DFT results

formula & space group & system & theory & remark & result \\
\hline
Rb4SnO4 & P-1 & at 300 K & DFT (r2SCAN) & - & lattice thermal conductivity κL of an individual 100 nm crystallite along the a axis 0.80 W m⁻¹ K⁻¹; lattice thermal conductivity κL of an individual 100 nm crystallite along the b axis 0.66 W m⁻¹ K⁻¹; κL along c in a single 100 nm grain 0.74 W m⁻¹ K⁻¹ \\
Mg2 O1 S1 & Pmmn & - & DFT (r2SCAN) & - & single-axis rms displacement u_rms (Mg, 298 K) 0.087 Å; single-axis rms displacement u_rms (O, 298 K) 0.071 Å; single-axis rms displacement u_rms (S, 298 K) 0.079 Å \\
Ge1 Mn1 O5 Y1 & P1̄ & - & hybrid DFT (HSE06) & - & maximum absolute site-projected moment within Mn spheres 3.29 μB \\
ScZrIr & Pnma & - & DFT (r2SCAN) & - & volume-normalised absorption cross-section of a small spherical particle in water over 400–700 nm 13 μm²/μm³; volume-normalised absorption cross-section of a small spherical particle in water over 700–1350 nm 6.0 μm²/μm³ \\
Bi1 Sb2 Sc3 & Immm & - & r²SCAN+rVV10 & - & ΔEf -1.04 eV atom⁻¹ \\
Mo6 Nb2 Ti1(001) surface & P1̄ & 15.1 Å thick layer & DFT (PBEsol) & - & surface formation energy 3.14 J m⁻² \\
trigonal Ti₂C & R3̄m & - & DFT (r2SCAN) & - & Fermi-level density of states 0.67 per eV per atom \\
N6 O1 P4 & Pnnm & Cuᵢ, Δμ from equilibrium with the host's decomposition products & r²SCAN with HSE06 band edges & further charges may be stable & formation energy at the VBM for charge state 0 4.43 eV; formation energy at the VBM for charge state -1 6.95 eV \\
Ti8NiPd3 & P4/mmm & - & DFT (r2SCAN) & - & ωp 4.20 eV; r.m.s. Fermi speed 4.18 ×10⁵ m/s; ρ·λ 12.0 ×10⁻¹⁶ Ω m²; lowest Drude plasma frequency 3.21 eV; maximum plasma frequency 4.61 eV; product of resistivity and electron mean free path along the most favourable axis 9.97 ×10⁻¹⁶ Ω m² \\
K3Y2USe6 & C2/m & - & r²SCAN+rVV10 & - & E_hull 4 meV atom⁻¹; E_coh per atom 4.72 eV atom⁻¹; calculated density 4.77 g/cc; heat of formation with spin-orbit effects included -1.901 eV atom⁻¹ \\
KNaSmTaO5 & P4/nmm & interstitial H & hybrid DFT (HSE06) & 4f levels left out & (+1/−1) defect level above the top of the valence band 3.41 eV; (+1/−1) defect level below the bottom of the conduction band 1.67 eV \\
I3 La3 Ru1 & P2₁/m & n-type conduction & r²SCAN with spin–orbit coupling & The undoped crystal's own electrons and holes change the coefficient by 10 μV/K or more up to 10²⁰ per cm³ at 300 K, up to 10²¹ at 600 K and up to 10²¹ at 900 K, and the second set's often at heavier doping and lower temperature too. Those values, of which some even have their sign reversed, hang on the overlap, and on giving electrons and holes the same relaxation time. r2SCAN can close a real gap. HSE06 gives these bands a gap of 0.14 eV & max. power factor/τ (T = 300 K) 12 ×10¹⁰ W/(m K² s); max. power factor/τ (T = 600 K) 7.5 ×10¹⁰ W/(m K² s); max. power factor/τ (T = 900 K) 2.2 ×10¹⁰ W/(m K² s) \\
As1 Li1 O4 Rb2 & Cmc2₁ & - & DFT (r2SCAN) & - & ΔEf -1.94 eV atom⁻¹ \\
Ga2 Pd1 Rh1 Sr1 & I4̄m2 & - & DFT (r2SCAN) & - & distance between the nearest palladium and gallium atoms 2.48 Å; distance between the nearest rhodium and gallium atoms 2.48 Å; distance between the nearest strontium and gallium atoms 3.32 Å \\
Nb2 Ta7(0001) surface & P3̄m1 & Nb-terminated, with Ta beneath & DFT (r2SCAN) & - & work function Φ 3.72 eV \\
Mg5Pt3 & C2/m & - & DFT (r2SCAN) & - & ε2 at 0.5 eV excluding the intraband (Drude) term 123; ε2 at 0.75 eV excluding the intraband (Drude) term 71; ε2 at 1 eV excluding the intraband (Drude) term 38; ε2 at 1.25 eV excluding the intraband (Drude) term 25; ε2 at 1.5 eV excluding the intraband (Drude) term 19; ε2 at 2 eV excluding the intraband (Drude) term 10 \\